First-principles data

We ran r²SCAN on BaAg2SiSe2Te2 (Fmm2) and found that its unit-cell volume (Z = 4) is 937.7 Å³.
When InGaNSb (Pmm2) is calculated with MACE-MPA-0 (machine-learned potential) (remark: doubtful: it relaxed to a cell whose proportions differ from the given one's by over 8%), the unit-cell volume (4 atoms) is 86.01 Å³.
We ran DFT-LDA on Au2Al (P63/mmc) and found that its unit-cell volume (6 atoms) is 101.2 Å³.
When ZnSiN2 (zinc silicon nitride) (R3m) is calculated with AM05, the unit-cell volume (hexagonal axes) is 125.7 Å³ and the number of atoms in the cell is 12.
We ran r²SCAN+rVV10 on Ga3S7 (Cc) and found that its unit-cell volume (160 atoms) is 3736 Å³.
When the copper chromium telluride Cu4CrTe4 (I-42m) is calculated with r²SCAN, the unit-cell volume (Z = 2) is 421.0 Å³.
When the barium nickel phosphide BaNi2P2 (I4/mmm) is calculated with revPBE, the unit-cell volume (10 atoms) is 189.9 Å³.
We ran r²SCAN on TaMn2Ni9 intermetallic (P4/mmm) and found that its unit-cell volume is 138.0 Å³ and its number of formula units Z is 1.
We ran PBE+D3(BJ) on BiSb3Te6 (Cm) and found that its unit-cell volume is 640.3 Å³ and its number of atoms in the cell is 20.
When TiRu2Ni intermetallic (P4/mmm) is calculated with HSE, the unit-cell volume (4 atoms) is 51.77 Å³.
We ran GGA-PBE on rock-salt SnSe (Fm-3m) and found that its unit-cell volume is 222.8 Å³, its number of formula units Z is 4 and its volume per atom is 27.85 Å³.
When Ca2NiGe3 (Pnnm) is calculated with GGA-PBE, the unit-cell volume is 495.4 Å³ and the number of atoms in the cell is 24.
When ZrTe4Cl6 (P-1) is calculated with r²SCAN+rVV10, the unit-cell volume is 352.1 Å³ and the number of atoms in the cell is 11.
When In3NAsSb (Cm) is calculated with PET-MAD-S 1.6 (machine-learned potential), the unit-cell volume is 604.6 Å³ and the number of atoms in the cell is 24.
When the calcium manganese oxide CaMn4O5 (P-1) is calculated with r²SCAN+U, the unit-cell volume is 229.6 Å³, the number of formula units Z is 2 and the volume per atom is 11.48 Å³.
We ran MACE-MPA-0 (machine-learned potential) on low-cristobalite aluminum orthophosphate and found that its unit-cell volume is 385.2 Å³ and its number of atoms in the cell is 24.
When Hg(IO3)2 (P-3) is calculated with r²SCAN+rVV10, the unit-cell volume (9 atoms) is 124.8 Å³.
When LiAs2O3I (P321) is calculated with r²SCAN+rVV10, the unit-cell volume is 130.1 Å³ and the number of atoms in the cell is 7.
We ran SOGGA on CuAg (P6/mmm) and found that its unit-cell volume is 95.55 Å³ and its number of atoms in the cell is 6.
We ran r²SCAN on the calcium tin telluride Ca2SnTe3 (Immm) and found that its unit-cell volume (Z = 2) is 392.9 Å³.
When KYSe2 (C2/m) is calculated with DFT-LDA, the unit-cell volume is 220.1 Å³ and the number of formula units Z is 2.
We ran PET-OMAD-S (machine-learned potential) on zinc-blende Si0.5Ge0.5 and found that its unit-cell volume is 169.6 Å³, its number of atoms in the cell is 8 and its volume per atom is 21.20 Å³.
We ran r²SCAN on the tantalum germanide Ta5Ge (P-3) and found that its unit-cell volume is 419.0 Å³ and its number of atoms in the cell is 24.
When CdGeAsP (P1) is calculated with GGA-PBEsol, the unit-cell volume is 193.0 Å³ and the number of formula units Z is 2.